DFT results

DFT-r2SCAN predicts that Zn₅PtCa₂ in Cmcm has an elastic constant (C44) of 7.8 GPa, an elastic constant (C55) of 32.1 GPa and an elastic constant (C66) of 22.3 GPa.
DFT-r2SCAN predicts that Ag₅PtY₆ in Cmmm has an elastic constant (C44) of 33.8 GPa, an elastic constant (C55) of 33.4 GPa and an elastic constant (C66) of 27.2 GPa.
DFT-r2SCAN predicts that ordered YPt₂In₀.₅Al₀.₅ in P3̄m1 has an elastic constant (C11) of 202 GPa, an elastic constant (C12) of 133 GPa, an elastic constant (C13) of 99.5 GPa, an elastic constant (C33) of 177 GPa, an elastic constant (C44) of 53.5 GPa and an elastic constant (C14) of 7.9 GPa.
DFT-r2SCAN predicts that BiGeF7 in P21 has an elastic constant (C11) of 53.9 GPa, an elastic constant (C12) of 30.2 GPa, an elastic constant (C13) of 32.1 GPa, an elastic constant (C22) of 55.1 GPa, an elastic constant (C23) of 19.5 GPa and an elastic constant (C33) of 128 GPa.
r2SCAN+U predicts that MoP₂O₇ in P2₁/c has an elastic constant (C11) of 94.5 GPa, an elastic constant (C12) of 66.3 GPa, an elastic constant (C13) of 69.3 GPa, an elastic constant (C22) of 108 GPa, an elastic constant (C23) of 67.9 GPa and an elastic constant (C33) of 153 GPa.
r2SCAN+rVV10 gives CaBr₂·4H₂O in P1̄ an elastic constant (C24) of -3.0 GPa, an elastic constant (C25) of 1.7 GPa, an elastic constant (C26) of -0.8 GPa, an elastic constant (C34) of -1.5 GPa, an elastic constant (C35) of -1.2 GPa and an elastic constant (C36) of -2.3 GPa.
r2SCAN+rVV10 and r2SCAN predicts that HgCd2Te3 in Cc has an elastic constant (C11) of 64.8 GPa, an elastic constant (C12) of 33.9 GPa, an elastic constant (C13) of 30.1 GPa, an elastic constant (C22) of 64.9 GPa, an elastic constant (C23) of 30.1 GPa and an elastic constant (C33) of 69.0 GPa.
DFT-r2SCAN predicts that ScZr3 in P63/mmc has an elastic constant (C11) of 154 GPa, an elastic constant (C12) of 46.6 GPa, an elastic constant (C13) of 52.4 GPa, an elastic constant (C33) of 156 GPa and an elastic constant (C44) of 38.9 GPa.
r2SCAN+rVV10 gives C₁₀H₈CdN₂O₂S₂ in P2₁/c an elastic constant (C44) of 10.9 GPa, an elastic constant (C55) of 3.6 GPa, an elastic constant (C66) of 5.3 GPa, an elastic constant (C15) of -0.4 GPa, an elastic constant (C25) of -1.2 GPa and an elastic constant (C35) of 2.6 GPa.
r2SCAN+rVV10 predicts that C₁₁H₁₈O₃S₂ in C2 has an elastic constant (C46) of -1.9 GPa.
r2SCAN+rVV10 predicts that (C₆H₁₀N₂)Cl₂ in P1̄ has an elastic constant (C11) of 22.1 GPa, an elastic constant (C12) of 16.2 GPa, an elastic constant (C13) of 21.5 GPa, an elastic constant (C22) of 40.5 GPa, an elastic constant (C23) of 26.8 GPa and an elastic constant (C33) of 41.3 GPa.
DFT-r2SCAN predicts that GaCo₃C in Pm3̄m has an elastic constant (C11) of 421 GPa, an elastic constant (C12) of 120 GPa and an elastic constant (C44) of 88.5 GPa.